Crystal  Space group  Method  Energy of Mn²⁺'s emission from r2SCAN+U [eV]
Ba2ZnSe3  Pnma  r²SCAN+U, scaled to measurement  2.26